DFT results

[r2SCAN with HSE06 band edges] Hf₂N₂Se in P6₃/mmc, S substituting for N (S_N): transition level above valence band (+1/0) = 1.46 eV, transition level below conduction band (+1/0) = 0.01 eV